Calculated properties

[r²SCAN+rVV10] monoclinic HgMg2Se3 (No. 9): G = 15.5 GPa, Young's modulus E = 42.2 GPa, Poisson's coefficient ν = 0.36, ρ_calc = 4.99 g/cm3, bulk modulus of elasticity = 51.1 GPa, universal anisotropic index = 1.3
[r²SCAN+rVV10 shifted to the HSE06 gap] triclinic PbCl6F2 (No. 2): zero-frequency electronic refractive index = 1.89, high-frequency relative permittivity = 3.59, index of refraction at 589 nm = 2.03, Δn (long-wavelength limit) = 0.419, birefringence at 589 nm = 0.526, direct optical absorption onset E_onset at 1 μm⁻¹ = 2.36 eV
[HSEsol] monoclinic CoPSe (No. 14), +1.2% biaxial strain in the (100) plane: calculated bandgap energy = 0.79 eV
[DFT-r2SCAN] orthorhombic AuRu2Sc8 (No. 44): reflectivity at 450 nm = 48 %, reflectivity at 550 nm = 50 %, reflectivity at 633 nm = 51 %, reflectivity at 650 nm = 52 %
[DFT-r2SCAN] A15 Nb3Sb: rms vibrational amplitude of niobium along a single axis at T = 0 K = 0.034 angstrom, rms vibrational amplitude of antimony along a single axis at T = 0 K = 0.032 angstrom
[DFT-r2SCAN] juangodoyite Na2CuC2O6: elastic constant C11 = 62.0 GPa, elastic constant C12 = 43.7 GPa, elastic constant C13 = 30.9 GPa, elastic constant C22 = 104 GPa, elastic constant C23 = 56.3 GPa, elastic constant C33 = 72.4 GPa
[r²SCAN+rVV10 with HSE06 band edges] Pt (111)/orthorhombic perovskite-structured CaTiO3 (100) stack: Schottky barrier Φ_n = 0.78 eV
[LAK] A15 PdV3 (No. 223): calculated bandgap energy = 0.00 eV; vs observed: band gap = 0 eV (A15, a metal, no gap)
[r²SCAN+rVV10] orthorhombic Ca3SrTe4 (No. 65): G = 26.1 GPa, Young's modulus E = 64.5 GPa, Poisson's coefficient ν = 0.23, ρ_calc = 4.49 g/cm3, bulk modulus of elasticity = 40.3 GPa, universal anisotropic index = 0.68
[sX-LDA] cubic Pd2LuSb (No. 225): calculated bandgap energy = 0.00 eV
[HISS] Sr2Pd2Ag (C2/c): calculated bandgap energy = 0.00 eV
[DFT-r2SCAN] amorphous Al14B12W68Zr6 alloy (remark: a learned potential made the glass): c_v (harmonic, 500 K) = 0.176 J g⁻¹ K⁻¹, c_v (harmonic, 600 K) = 0.178 J g⁻¹ K⁻¹